First-principles data

DFT-r2SCAN predicts that Zr$_{4}$PtAu (#124) has an E_above_hull of 40 meV/atom, a crystal binding energy relative to isolated atoms of 5.92 eV/atom, a density of states at the Fermi level of 0.94 per eV per atom, a bare linear specific-heat coefficient γ$_{b}$ of 13.26 mJ/(mol K²), a calculated density of 10.09 g cm⁻³ and a formation energy with SOC of -0.634 eV/atom.
DFT-r2SCAN gives BaAg$_{2}$Bi$_{2}$O$_{6}$ (#12) an E_above_hull of 156 meV/atom, a crystal binding energy relative to isolated atoms of 3.77 eV/atom, a density of states at the Fermi level of 0.04 per eV per atom, a bare linear specific-heat coefficient γ$_{b}$ of 1.1 mJ/(mol K²), a calculated density of 6.48 g cm⁻³ and a formation energy with SOC of -1.014 eV/atom.
DFT-r2SCAN gives Hf5Al2C3 (R-3m) an E_above_hull of 10 meV/atom, a crystal binding energy relative to isolated atoms of 7.03 eV/atom, a density of states at the Fermi level of 0.24 per eV per atom, a bare linear specific-heat coefficient γ$_{b}$ of 5.6 mJ/(mol K²), a calculated density of 10.35 g cm⁻³ and a formation energy with SOC of -0.848 eV/atom.
DFT-r2SCAN gives Sc$_{4}$P$_{3}$ (#220) an E_above_hull of 43 meV/atom, a crystal binding energy relative to isolated atoms of 5.21 eV/atom, a density of states at the Fermi level of 0.92 per eV per atom, a bare linear specific-heat coefficient γ$_{b}$ of 15.12 mJ/(mol K²) and a calculated density of 3.63 g cm⁻³.
r2SCAN, quasi-harmonic to first order, at constant pressure, with the electrons' part, if any predicts that YNiSi3 (Cmmm) has a C$_{p}$(300 K) from r2SCAN of 111.5 J/(mol K).
DFT-r2SCAN predicts that BaIrSbO$_{6}$ (#149) has a phonon entropy at 50 K of 21.6 J/(mol K), a phonon entropy at 100 K of 60.3 J/(mol K), a phonon entropy at 200 K of 134.1 J/(mol K), a phonon entropy at 298 K of 195.3 J/(mol K), a phonon entropy at 600 K of 330.3 J/(mol K) and a phonon entropy at 1000 K of 439.2 J/(mol K).
PET-OMAD-S (machine-learned potential) predicts that In$_{4}$PAsBi$_{2}$ (#111) has a lowest q = 0 optical phonon frequency ν$_{opt}$ (minus sign if imaginary) of 29.63 1/cm, an orientation-averaged linear thermal expansion coefficient α$_{L}$(300 K) of 6.747 ppm/K, a mode-averaged Grüneisen parameter at room temperature of 0.731, a heat capacity at room temperature under constant pressure of 192.48 J/(mol K) and an entropy at 298.15 K of 353.92 J/(mol K).
In the lab, NiAs (P63/mmc) shows a standard entropy of 45.4 J/(mol K) (298.15 K). a learned potential, harmonic, on a structure that the potential relaxed and DFT didn't gives nickeline (NiAs) (P63/mmc) (element: Ni) a MLIP ratio of the top to the bottom of the first phonon gap (1 if gapless) of 1, a zero-point vibrational energy (ZPVE) from a machine-learning interatomic potential of 32.5 meV/atom, a vibrational entropy at 298 K from a machine-learning potential of 64.2 J/(mol K), a nickel phonon band centre from a machine-learned interatomic potential of 180 1/cm and an rms displacement of Ni along one axis at 298 K from a machine-learned potential of 0.087 Å.
PBEsol+DMFT predicts that Sc$_{3}$RhGaAl$_{2}$SnGe (#6) has an electronic specific-heat coefficient γ of 7.191 mJ/(mol K²).
DFT-r2SCAN predicts that Pd$_{4}$S (#114) has a specific heat c at room temperature of 0.273 J/g·K and an electronic heat capacity of 2.0 J/(mol K).
PBEsol+DMFT gives L12 Pt$_{3}$Ni an electronic specific-heat coefficient γ of 25.932 mJ/(mol K²).
DFT-r2SCAN gives NaErSe$_{2}$ (#166) an isochoric heat capacity C$_{V}$ at T = 50 K of 38.0 J/(mol K), an isochoric heat capacity C$_{V}$ at T = 100 K of 74.4 J/(mol K), an isochoric heat capacity C$_{V}$ at T = 200 K of 92.4 J/(mol K), an isochoric heat capacity C$_{V}$ at T = 298 K of 96.4 J/(mol K), an isochoric heat capacity C$_{V}$ at T = 600 K of 98.8 J/(mol K) and an isochoric heat capacity C$_{V}$ at T = 1000 K of 99.6 J/(mol K).
DFT-r2SCAN gives Sr$_{5}$Pt$_{2}$Ag$_{2}$ (#64) an E_above_hull of 38 meV/atom, a crystal binding energy relative to isolated atoms of 3.44 eV/atom, a density of states at the Fermi level of 0.46 per eV per atom, a bare linear specific-heat coefficient γ$_{b}$ of 9.81 mJ/(mol K²), a calculated density of 6.31 g cm⁻³ and a formation energy with SOC of -0.512 eV/atom.
PBEsol+DMFT gives AgRh$_{3}$Ni$_{5}$ (#42) an electronic specific-heat coefficient γ of 87.417 mJ/(mol K²).
DFT-r2SCAN gives TaGe2 (P6222) a specific heat c at room temperature of 0.223 J/g·K and an electronic heat capacity of 0.6 J/(mol K).
DFT-r2SCAN predicts that NpIr$_{5}$P$_{2}$ (#71) has an E_above_hull of 0.0 meV/atom, a crystal binding energy relative to isolated atoms of 6.55 eV/atom, a density of states at the Fermi level of 0.28 per eV per atom, a bare linear specific-heat coefficient γ$_{b}$ of 5.20 mJ/(mol K²), a calculated density of 16.89 g cm⁻³ and a formation energy with SOC of -0.681 eV/atom.
r2SCAN+rVV10 gives La$_{2}$Te$_{4}$SeS (#38) an isochoric heat capacity C$_{V}$ at T = 50 K of 92.8 J/(mol K), an isochoric heat capacity C$_{V}$ at T = 100 K of 156.8 J/(mol K), an isochoric heat capacity C$_{V}$ at T = 200 K of 187.2 J/(mol K), an isochoric heat capacity C$_{V}$ at T = 298 K of 193.6 J/(mol K), an isochoric heat capacity C$_{V}$ at T = 600 K of 198.4 J/(mol K) and an isochoric heat capacity C$_{V}$ at T = 1000 K of 199.2 J/(mol K).
DFT-r2SCAN predicts that Li$_{6}$Gd(BO$_{3}$)$_{3}$ (#14) has an isochoric heat capacity C$_{V}$ at T = 50 K of 32 J/(mol K), an isochoric heat capacity C$_{V}$ at T = 100 K of 110 J/(mol K), an isochoric heat capacity C$_{V}$ at T = 200 K of 236 J/(mol K), an isochoric heat capacity C$_{V}$ at T = 298 K of 310 J/(mol K), an isochoric heat capacity C$_{V}$ at T = 600 K of 408 J/(mol K) and an isochoric heat capacity C$_{V}$ at T = 1000 K of 446 J/(mol K).
DFT-r2SCAN gives ordered Mg$_{0.5}$Zn$_{1.5}$Pt (#191) an E_above_hull of 56 meV/atom, a crystal binding energy relative to isolated atoms of 3.46 eV/atom, a density of states at the Fermi level of 0.33 per eV per atom, a bare linear specific-heat coefficient γ$_{b}$ of 2.34 mJ/(mol K²), a calculated density of 10.17 g cm⁻³ and a formation energy with SOC of -0.520 eV/atom.
DFT-r2SCAN gives Sr3In4Sn2 (C2/m) an E_above_hull of 27 meV/atom, a crystal binding energy relative to isolated atoms of 2.99 eV/atom, a density of states at the Fermi level of 0.21 per eV per atom, a bare linear specific-heat coefficient γ$_{b}$ of 4.41 mJ/(mol K²), a calculated density of 5.69 g cm⁻³ and a formation energy with SOC of -0.606 eV/atom.
In the lab, Al2S3 (P61) shows a heat capacity of 105.1 J/(mol K) (single crystal, 298 K). DFT-r2SCAN gives Al2S3 (I41/amd) an isochoric heat capacity C$_{V}$ at T = 50 K of 12.0 J/(mol K), an isochoric heat capacity C$_{V}$ at T = 100 K of 45.0 J/(mol K), an isochoric heat capacity C$_{V}$ at T = 200 K of 89.0 J/(mol K), an isochoric heat capacity C$_{V}$ at T = 298 K of 106.0 J/(mol K), an isochoric heat capacity C$_{V}$ at T = 600 K of 119.5 J/(mol K) and an isochoric heat capacity C$_{V}$ at T = 1000 K of 123.0 J/(mol K).
DFT-r2SCAN predicts that Cu$_{2}$Cr$_{3}$TiS$_{8}$ (#166) has an isochoric heat capacity C$_{V}$ at T = 50 K of 55 J/(mol K), an isochoric heat capacity C$_{V}$ at T = 100 K of 158 J/(mol K), an isochoric heat capacity C$_{V}$ at T = 200 K of 272 J/(mol K), an isochoric heat capacity C$_{V}$ at T = 298 K of 311 J/(mol K), an isochoric heat capacity C$_{V}$ at T = 600 K of 339 J/(mol K) and an isochoric heat capacity C$_{V}$ at T = 1000 K of 346 J/(mol K).
DFT-r2SCAN predicts that ordered Mg$_{0.75}$Hg$_{0.25}$S (#31) has a phonon entropy at 50 K of 8.2 J/(mol K), a phonon entropy at 100 K of 20.4 J/(mol K), a phonon entropy at 200 K of 42.6 J/(mol K), a phonon entropy at 298 K of 59.6 J/(mol K), a phonon entropy at 600 K of 92.2 J/(mol K) and a phonon entropy at 1000 K of 117.2 J/(mol K).
PET-OMat, harmonic, on a structure that the potential relaxed and DFT didn't gives CrMnAsF (#59) a MLIP ratio of the top to the bottom of the first phonon gap (1 if gapless) of 1, a zero-point vibrational energy (ZPVE) from a machine-learning interatomic potential of 30.4 meV/atom and a vibrational entropy at 298 K from a machine-learning potential of 136.8 J/(mol K).
PBEsol+DMFT gives a (110)-oriented surface of Y$_{2}$RuCo (#225) (film thickness 9.4 Å) an electronic specific-heat coefficient γ of 24.152 mJ/(mol K²).
DFT-r2SCAN gives GdBiO$_{4}$ (#14) a phonon entropy at 50 K of 11.4 J/(mol K), a phonon entropy at 100 K of 38.4 J/(mol K), a phonon entropy at 200 K of 92.4 J/(mol K), a phonon entropy at 298 K of 136.2 J/(mol K), a phonon entropy at 600 K of 229.2 J/(mol K) and a phonon entropy at 1000 K of 302.4 J/(mol K).
DFT-r2SCAN gives Hf$_{6}$RuGa$_{2}$ (#189) an E_above_hull of 69 meV/atom, a crystal binding energy relative to isolated atoms of 6.01 eV/atom, a density of states at the Fermi level of 0.92 per eV per atom, a bare linear specific-heat coefficient γ$_{b}$ of 19.53 mJ/(mol K²), a calculated density of 12.37 g cm⁻³ and a formation energy with SOC of -0.437 eV/atom.
DFT-r2SCAN gives Au2Al2Sn (I4/mmm) an E_above_hull of 124 meV/atom, a crystal binding energy relative to isolated atoms of 3.68 eV/atom, a density of states at the Fermi level of 0.38 per eV per atom, a bare linear specific-heat coefficient γ$_{b}$ of 4.50 mJ/(mol K²), a calculated density of 9.67 g cm⁻³ and a formation energy with SOC of -0.242 eV/atom.
DFT-r2SCAN gives Ag$_{5}$As (#65) an E_above_hull of 62 meV/atom, a crystal binding energy relative to isolated atoms of 2.81 eV/atom, a density of states at the Fermi level of 0.27 per eV per atom, a bare linear specific-heat coefficient γ$_{b}$ of 3.78 mJ/(mol K²) and a calculated density of 9.69 g cm⁻³.
DFT-r2SCAN gives ZrTaRu$_{2}$ (#123) an E_above_hull of 59 meV/atom, a crystal binding energy relative to isolated atoms of 7.08 eV/atom, a density of states at the Fermi level of 0.75 per eV per atom, a bare linear specific-heat coefficient γ$_{b}$ of 7.12 mJ/(mol K²), a calculated density of 11.98 g cm⁻³ and a formation energy with SOC of -0.522 eV/atom.
DFT-r2SCAN predicts that NaNiMnSe$_{3}$ (#11) has an E_above_hull of 72 meV/atom, a crystal binding energy relative to isolated atoms of 3.50 eV/atom, a density of states at the Fermi level of 0.38 per eV per atom, a bare linear specific-heat coefficient γ$_{b}$ of 5.34 mJ/(mol K²) and a calculated density of 4.91 g cm⁻³.
PBEsol+DMFT predicts that TiWO$_{4}$ (#30) has an electronic specific-heat coefficient γ of 9.876 mJ/(mol K²).